{"compound": "Na2Ca2(CO3)3", "space_group": "Amm2", "method": "r²SCAN with spin–orbit coupling", "SOC-induced valence-band spin splitting [meV]": 0.00, "magnitude of the conduction-band spin splitting [meV]": 0.00}
{"compound": "C17H14ClN3O4", "space_group": "C2/c", "method": "r²SCAN with spin–orbit coupling", "SOC-induced valence-band spin splitting [meV]": 0.00, "α (VB spin splitting) [eV Å]": 0.00, "magnitude of the conduction-band spin splitting [meV]": 0.00, "conduction band spin splitting parameter αc [eV Å]": 0.00}
{"compound": "Cs2Li2TiTe4", "space_group": "C222", "method": "r²SCAN with spin–orbit coupling", "SOC-induced valence-band spin splitting [meV]": 0.00, "α (VB spin splitting) [eV Å]": 0.13, "magnitude of the conduction-band spin splitting [meV]": 0.00}
{"compound": "KNaV2O6", "space_group": "C2/c", "method": "r²SCAN with spin–orbit coupling", "SOC-induced valence-band spin splitting [meV]": 0.00, "α (VB spin splitting) [eV Å]": 0.00, "magnitude of the conduction-band spin splitting [meV]": 0.00, "conduction band spin splitting parameter αc [eV Å]": 0.00}
{"compound": "KAg2PSe4", "space_group": "I-42m", "method": "r²SCAN with spin–orbit coupling", "SOC-induced valence-band spin splitting [meV]": 0.00, "α (VB spin splitting) [eV Å]": 0.10, "magnitude of the conduction-band spin splitting [meV]": 0.00, "conduction band spin splitting parameter αc [eV Å]": 0.07}
{"compound": "C10H5ClO3", "space_group": "P-1", "method": "r²SCAN with spin–orbit coupling", "SOC-induced valence-band spin splitting [meV]": 0.00, "α (VB spin splitting) [eV Å]": 0.00, "magnitude of the conduction-band spin splitting [meV]": 0.00, "conduction band spin splitting parameter αc [eV Å]": 0.00}
{"compound": "AuAl5S8", "space_group": "F-43m", "method": "r²SCAN with spin–orbit coupling", "SOC-induced valence-band spin splitting [meV]": 54, "magnitude of the conduction-band spin splitting [meV]": 0.00}
{"compound": "monoclinic GaAlO3", "space_group": "C2/m", "method": "r²SCAN with spin–orbit coupling", "SOC-induced valence-band spin splitting [meV]": 0.00, "α (VB spin splitting) [eV Å]": 0.00, "magnitude of the conduction-band spin splitting [meV]": 0.00, "conduction band spin splitting parameter αc [eV Å]": 0.00}
{"compound": "RbI2", "space_group": "I4/mmm", "method": "r²SCAN with spin–orbit coupling", "SOC-induced valence-band spin splitting [meV]": 0.00, "α (VB spin splitting) [eV Å]": 0.00, "magnitude of the conduction-band spin splitting [meV]": 0.00, "conduction band spin splitting parameter αc [eV Å]": 0.00}
{"compound": "C12H16Cl2N2O", "space_group": "P-1", "method": "r²SCAN with spin–orbit coupling", "SOC-induced valence-band spin splitting [meV]": 0.00, "α (VB spin splitting) [eV Å]": 0.00, "magnitude of the conduction-band spin splitting [meV]": 0.00, "conduction band spin splitting parameter αc [eV Å]": 0.00}
{"compound": "Bi3O4At", "space_group": "P4/mmm", "method": "r²SCAN with spin–orbit coupling", "SOC-induced valence-band spin splitting [meV]": 0.00, "α (VB spin splitting) [eV Å]": 0.00, "magnitude of the conduction-band spin splitting [meV]": 0.00, "conduction band spin splitting parameter αc [eV Å]": 0.00}
{"compound": "Cs3Au3Bi2", "space_group": "R-3m", "method": "r²SCAN with spin–orbit coupling", "SOC-induced valence-band spin splitting [meV]": 0.00, "α (VB spin splitting) [eV Å]": 0.00, "magnitude of the conduction-band spin splitting [meV]": 0.00, "conduction band spin splitting parameter αc [eV Å]": 0.00}
{"compound": "CuCdGaS3", "space_group": "Cm", "method": "r²SCAN with spin–orbit coupling", "SOC-induced valence-band spin splitting [meV]": 2, "magnitude of the conduction-band spin splitting [meV]": 0.00, "conduction band spin splitting parameter αc [eV Å]": 0.08}
{"compound": "C12H8Br2N2O2Os", "space_group": "Pc", "method": "r²SCAN with spin–orbit coupling", "SOC-induced valence-band spin splitting [meV]": 16, "α (VB spin splitting) [eV Å]": 0.10, "magnitude of the conduction-band spin splitting [meV]": 0.00}
{"compound": "Cs2PdClF3", "space_group": "Amm2", "method": "r²SCAN with spin–orbit coupling", "SOC-induced valence-band spin splitting [meV]": 1, "α (VB spin splitting) [eV Å]": 0.06, "magnitude of the conduction-band spin splitting [meV]": 0.00}
{"compound": "K2MgBe2Se4", "space_group": "C2/m", "method": "r²SCAN with spin–orbit coupling", "SOC-induced valence-band spin splitting [meV]": 0.00, "α (VB spin splitting) [eV Å]": 0.00, "magnitude of the conduction-band spin splitting [meV]": 0.00, "conduction band spin splitting parameter αc [eV Å]": 0.00}
{"compound": "MgB2C2", "space_group": "Cmce", "method": "r²SCAN with spin–orbit coupling", "SOC-induced valence-band spin splitting [meV]": 0.00, "α (VB spin splitting) [eV Å]": 0.00, "magnitude of the conduction-band spin splitting [meV]": 0.00, "conduction band spin splitting parameter αc [eV Å]": 0.00}
{"compound": "Sn2O(SO4)", "space_group": "P-421c", "method": "r²SCAN with spin–orbit coupling", "SOC-induced valence-band spin splitting [meV]": 0.00, "magnitude of the conduction-band spin splitting [meV]": 0.00}
{"compound": "PdSBrCl", "space_group": "P-1", "method": "r²SCAN with spin–orbit coupling", "SOC-induced valence-band spin splitting [meV]": 0.00, "α (VB spin splitting) [eV Å]": 0.00, "magnitude of the conduction-band spin splitting [meV]": 0.00, "conduction band spin splitting parameter αc [eV Å]": 0.00}
{"compound": "Fr3Ca2Cl7", "space_group": "I4/mmm", "method": "r²SCAN with spin–orbit coupling", "SOC-induced valence-band spin splitting [meV]": 0.00, "α (VB spin splitting) [eV Å]": 0.00, "magnitude of the conduction-band spin splitting [meV]": 0.00, "conduction band spin splitting parameter αc [eV Å]": 0.00}
{"compound": "Fr2Tl3F5", "space_group": "C2/m", "method": "r²SCAN with spin–orbit coupling", "SOC-induced valence-band spin splitting [meV]": 0.00, "α (VB spin splitting) [eV Å]": 0.00, "magnitude of the conduction-band spin splitting [meV]": 0.00, "conduction band spin splitting parameter αc [eV Å]": 0.00}
{"compound": "RbAuCl2", "space_group": "P63/mmc", "method": "r²SCAN with spin–orbit coupling", "SOC-induced valence-band spin splitting [meV]": 0.00, "α (VB spin splitting) [eV Å]": 0.00, "magnitude of the conduction-band spin splitting [meV]": 0.00, "conduction band spin splitting parameter αc [eV Å]": 0.00}
{"compound": "Sr3SnN", "space_group": "C2/m", "method": "r²SCAN with spin–orbit coupling", "SOC-induced valence-band spin splitting [meV]": 0.00, "α (VB spin splitting) [eV Å]": 0.00, "magnitude of the conduction-band spin splitting [meV]": 0.00, "conduction band spin splitting parameter αc [eV Å]": 0.00}
{"compound": "NaH2Cl3", "space_group": "P21/m", "method": "r²SCAN with spin–orbit coupling", "SOC-induced valence-band spin splitting [meV]": 0.00, "α (VB spin splitting) [eV Å]": 0.00, "magnitude of the conduction-band spin splitting [meV]": 0.00, "conduction band spin splitting parameter αc [eV Å]": 0.00}
{"compound": "Cs3Ca2CdBr9", "space_group": "P-3m1", "method": "r²SCAN with spin–orbit coupling", "SOC-induced valence-band spin splitting [meV]": 0.00, "α (VB spin splitting) [eV Å]": 0.00, "magnitude of the conduction-band spin splitting [meV]": 0.00, "conduction band spin splitting parameter αc [eV Å]": 0.00}
{"compound": "Cs2SnBr5Cl", "space_group": "I4mm", "method": "r²SCAN with spin–orbit coupling", "SOC-induced valence-band spin splitting [meV]": 0.00, "magnitude of the conduction-band spin splitting [meV]": 0.00}
{"compound": "Mg2ZnTeO6", "space_group": "R3", "method": "r²SCAN with spin–orbit coupling", "SOC-induced valence-band spin splitting [meV]": 5, "magnitude of the conduction-band spin splitting [meV]": 0.00}
{"compound": "KSrRhCl6", "space_group": "P-31c", "method": "r²SCAN with spin–orbit coupling", "SOC-induced valence-band spin splitting [meV]": 0.00, "α (VB spin splitting) [eV Å]": 0.00, "magnitude of the conduction-band spin splitting [meV]": 0.00, "conduction band spin splitting parameter αc [eV Å]": 0.00}
{"compound": "AgCdAsO4", "space_group": "Fdd2", "method": "r²SCAN with spin–orbit coupling", "SOC-induced valence-band spin splitting [meV]": 18, "magnitude of the conduction-band spin splitting [meV]": 0.00}
{"compound": "Fr3Ag3As2", "space_group": "R-3m", "method": "r²SCAN with spin–orbit coupling", "SOC-induced valence-band spin splitting [meV]": 0.00, "α (VB spin splitting) [eV Å]": 0.00, "magnitude of the conduction-band spin splitting [meV]": 0.00, "conduction band spin splitting parameter αc [eV Å]": 0.00}
{"compound": "C22H20B2F8N4", "space_group": "P-1", "method": "r²SCAN with spin–orbit coupling", "SOC-induced valence-band spin splitting [meV]": 0.00, "α (VB spin splitting) [eV Å]": 0.00, "magnitude of the conduction-band spin splitting [meV]": 0.00, "conduction band spin splitting parameter αc [eV Å]": 0.00}
{"compound": "Na4CP2O7·2H2O", "space_group": "P-4", "method": "r²SCAN with spin–orbit coupling", "SOC-induced valence-band spin splitting [meV]": 0.00, "magnitude of the conduction-band spin splitting [meV]": 0.00}